First-principles data

At the r2SCAN meta-GGA level, Au2SiSe2S in Cmc21, No. 36 shows a formation energy of -0.3 eV/atom.